DFT results

r²SCAN+rVV10 run on trigonal HgSe2 (P3_121) finished: unit cell volume = 237.0 Å³, number of formula units Z = 3
DFT-r2SCAN run on Cs3K2AgSb2 (R-3m) finished: unit cell volume (hexagonal axes, Z = 3) = 1004 Å³
MACE-MPA-0 (machine-learned potential) run on orthorhombic Sc2Pd2Zn (Immm) finished: unit-cell volume = 184.9 Å³, number of formula units Z = 2, volume per atom = 18.49 Å³
DFT-r2SCAN run on monoclinic Nb3Te2 (P2_1/m) finished: volume of the unit cell = 225.9 Å³, number of formula units Z = 2
PET-OMat-S (machine-learned potential) run on rhombohedral Y2Cr3Al (R-3m) finished: unit cell volume (hexagonal axes, Z = 3) = 334.6 Å³, volume per atom = 18.59 Å³
PBE+D3(BJ) run on rhombohedral CdHfBr6 (R3) finished: unit-cell volume (hexagonal axes) = 746.1 Å³, number of atoms in the cell = 24
rVV10 run on orthorhombic C5H3Br2N (Fmm2) finished: unit cell volume (Z = 4) = 621.4 Å³, volume per atom = 14.12 Å³
DFT-r2SCAN run on cubic U4BN3 (Pm-3m) finished: volume of the unit cell (Z = 1) = 123.0 Å³
r²SCAN+rVV10 run on monoclinic Ca2AlF7 (C2/m) finished: volume of the conventional unit cell (40 atoms) = 507.2 Å³, volume per atom = 12.68 Å³
HSE06+D3 run on monoclinic GaSe (C2/m) finished: unit cell volume = 575.8 Å³, number of atoms in the cell = 24
vdW-DF3-opt1 run on monoclinic Ga4PN2Sb (Pm) finished: volume of the unit cell = 133.8 Å³, number of formula units Z = 1, volume per atom = 16.72 Å³
r²SCAN+rVV10 run on orthorhombic CuGaTeS (I2_12_12_1) finished: volume of the conventional unit cell (16 atoms) = 358.7 Å³, volume per atom = 22.42 Å³
DFT-PBEsol run on orthorhombic TiV2TaSi4 (Pmm2) finished: cell volume = 112.1 Å³, number of formula units Z = 1, volume per atom = 14.02 Å³
PET-OMAD-S (machine-learned potential) run on K2Pt3Te4 (Fmmm) finished: unit cell volume (36 atoms) = 1057 Å³, volume per atom = 29.37 Å³
r²SCAN+rVV10 run on monoclinic Pb2GeSiSe8 (C2/m) finished: unit cell volume = 608.7 Å³, number of formula units Z = 2, volume per atom = 25.36 Å³
SevenNet-l3i5 (machine-learned potential) run on Zn2TiSiO6 (P4/mmm) finished: volume of the conventional unit cell (10 atoms) = 100.1 Å³, volume per atom = 10.01 Å³
DFT-PBEsol run on rhombohedral Zr2CN (R-3m) finished: unit-cell volume (hexagonal axes) = 147.6 Å³, number of formula units Z = 3, volume per atom = 12.30 Å³
DFT-r2SCAN run on monoclinic In2B3 (C2/m) finished: unit cell volume (Z = 32) = 2546 Å³
DFT-PBEsol run on monoclinic Ba2GeSe4 (P2_1/m) finished: volume of the unit cell (Z = 2) = 419.6 Å³, volume per atom = 29.97 Å³
DFT-r2SCAN run on orthorhombic La2BiCuS5 (Pnma) finished: conventional cell volume (36 atoms) = 823.3 Å³
SCAN+rVV10 run on tetragonal La3GaO (P4/mmm) finished: unit cell volume (5 atoms) = 119.0 Å³, volume per atom = 23.80 Å³
CHGNet 0.3.0 (machine-learned potential) run on orthorhombic CrB (Cmcm) finished: unit cell volume = 66.67 Å³, number of formula units Z = 4, volume per atom = 8.334 Å³
vdW-DF3-opt2 run on rhombohedral YOBr (R-3m) finished: unit-cell volume (hexagonal axes) = 373.7 Å³, number of atoms in the cell = 18
r²SCAN+rVV10 run on orthorhombic Cs2KMgCl5 (Pmm2) finished: cell volume (Z = 1) = 284.7 Å³, volume per atom = 31.63 Å³
PET-OMat-S (machine-learned potential) run on tetragonal Zr2VMoGa2 (P-4m2) finished: unit cell volume (6 atoms) = 105.6 Å³
DFT-HSE06 run on trigonal Ti6CN2 (P-31m) (remark: doubtful) finished: conventional cell volume = 111.8 Å³, number of formula units Z = 1, volume per atom = 12.42 Å³
PET-OMat-S (machine-learned potential) run on trigonal Ga3N2As (P3m1) finished: unit cell volume = 90.99 Å³, number of formula units Z = 1, volume per atom = 15.16 Å³
r²SCAN+U run on monoclinic CuTcF7 (C2/c) finished: conventional cell volume = 551.5 Å³, number of formula units Z = 4
PET-OMAD-S (machine-learned potential) run on Hg2SeTe (R3m) finished: unit cell volume (hexagonal axes) = 380.7 Å³, number of formula units Z = 3
DFT-r2SCAN run on monoclinic Ca2Ir2Al (C2/c) finished: volume of the unit cell = 416.8 Å³, number of formula units Z = 4
DFT-r2SCAN run on tetragonal Gd3Si2 (P4/mbm) finished: conventional cell volume = 243.6 Å³, number of atoms in the cell = 10
DFT-PBEsol run on orthorhombic PdPtIn2 (Immm) finished: cell volume = 138.0 Å³, number of atoms in the cell = 8, volume per atom = 17.26 Å³